DFT results

SnWO4 (space group P213) / derived from HSE06, and from the study of self-trapping (r2SCAN, with the carrier's self-interaction removed) / calculated band gap less the depth of the self-trapped hole's level 2.18 eV